## TaAlW2 [Fm-3m, #225]
DFT (LDA) results
unit cell volume: 246.9 Å³
number of atoms in the cell: 16

## Li2CO3·H2O [C2/c]
HSE06+D3 results
unit cell volume: 643.0 Å³
number of formula units Z: 8
volume per atom: 8.930 Å³

## Cu2ZnSnSeTe3 [Ama2, #40]
DFT-PBEsol results
unit cell volume (32 atoms): 853.7 Å³

## MoP [P63/mmc]
DFT (LDA) results
unit cell volume: 55.89 Å³
number of atoms in the cell: 4

## ordered In0.4Ga0.4Al0.2 [P4/mbm, #127]
DFT-r2SCAN results
unit cell volume: 215.2 Å³
number of atoms in the cell: 10

## Pb4SSe3 [P4/mmm, #123]
GFN1-xTB (tight binding) results
unit cell volume: 202.3 Å³
number of formula units Z: 1

## Rb2TaSBr5 [I4mm, #107]
PET-OMAD-S (machine-learned potential) results
unit cell volume: 563.7 Å³
number of atoms in the cell: 18
volume per atom: 31.32 Å³

## YGaMoO6 [P21/c, #14]
DFT-r2SCAN results
unit cell volume (Z = 4): 417.6 Å³
volume per atom: 11.60 Å³